Computed values

## orthorhombic thallium iridium fluoride (Tl3IrF6) (space group Immm)
DFT (r2SCAN) results
6s-projected electron count per Tl site in the occupied bands: 1.8
normalized first moment of the occupied Tl 6s projected density of states about the VBM: -4.14 eV
6p-projected electron count per Tl site in the occupied bands: 0.4
normalized first moment of the occupied Tl 6p projected density of states about the VBM: -5.01 eV
5d-projected electron count per Ir site in the occupied bands: 7.0
normalized first moment of the occupied Ir 5d projected density of states about the VBM: -1.75 eV

## orthorhombic Ni-Pd-Pt compound NiPd5Pt6 (space group Immm)
DFT (r2SCAN) results
3d-projected electron count per Ni site in the occupied bands: 8.6
barycentre of the filled part of the Ni 3d band referenced to the Fermi energy: -2.15 eV
4d-projected electron count per Pd site in the occupied bands: 9.2
barycentre of the filled part of the Pd 4d band referenced to the Fermi energy: -2.86 eV
5d-projected electron count per Pt site in the occupied bands: 9.0
barycentre of the filled part of the Pt 5d band referenced to the Fermi energy: -3.21 eV

## BaSrCa2Rh (space group P4/mmm)
DFT (r2SCAN) results
5p-projected electron count per Ba site in the occupied bands: 6.0
barycentre of the filled part of the Ba 5p band referenced to the Fermi energy: -13.67 eV
4d-projected electron count per Rh site in the occupied bands: 9.1
barycentre of the filled part of the Rh 4d band referenced to the Fermi energy: -1.74 eV

## orthorhombic scandium indium germanide (Sc4In3Ge) (space group Pmm2)
DFT (r2SCAN) results
3d-projected electron count per Sc site in the occupied bands: 1.8
barycentre of the filled part of the Sc 3d band referenced to the Fermi energy: -1.36 eV
5s-projected electron count per In site in the occupied bands: 1.2
barycentre of the filled part of the In 5s band referenced to the Fermi energy: -5.72 eV
5p-projected electron count per In site in the occupied bands: 2.5
barycentre of the filled part of the In 5p band referenced to the Fermi energy: -2.22 eV

## CaLaMgIn (space group F-43m)
DFT (r2SCAN) results
5d-projected electron count per La site in the occupied bands: 2.7
barycentre of the filled part of the La 5d band referenced to the Fermi energy: -1.61 eV
4f-projected electron count per La site in the occupied bands: 0.1
barycentre of the filled part of the La 4f band referenced to the Fermi energy: -0.82 eV
5s-projected electron count per In site in the occupied bands: 1.4
barycentre of the filled part of the In 5s band referenced to the Fermi energy: -5.46 eV

## monoclinic RhBi2
DFT (r2SCAN) results
4d-projected electron count per Rh site in the occupied bands: 8.4
barycentre of the filled part of the Rh 4d band referenced to the Fermi energy: -2.56 eV
6s-projected electron count per Bi site in the occupied bands: 1.8
barycentre of the filled part of the Bi 6s band referenced to the Fermi energy: -11.06 eV
6p-projected electron count per Bi site in the occupied bands: 3.1
barycentre of the filled part of the Bi 6p band referenced to the Fermi energy: -2.98 eV

## Sr2ZnGeSi2 (space group P63/mmc)
DFT (r2SCAN) results
3d-projected electron count per Zn site in the occupied bands: 10
barycentre of the filled part of the Zn 3d band referenced to the Fermi energy: -7.49 eV
4s-projected electron count per Ge site in the occupied bands: 1.7
barycentre of the filled part of the Ge 4s band referenced to the Fermi energy: -8.45 eV
4p-projected electron count per Ge site in the occupied bands: 4.2
barycentre of the filled part of the Ge 4p band referenced to the Fermi energy: -2.06 eV

## cubic chromium fluoride (CrF3) (space group Fd-3m)
r2SCAN+U results
3d-projected electron count per Cr site in the occupied bands: 3.8
normalized first moment of the occupied Cr 3d projected density of states about the VBM: -2.18 eV
2p-projected electron count per F site in the occupied bands: 5.6
normalized first moment of the occupied F 2p projected density of states about the VBM: -3.85 eV